Computed values

YBiSe3 (space group R3m) / strained cells' stresses (r2SCAN+rVV10) / longitudinal modulus, as AMSET was given it: 62 GPa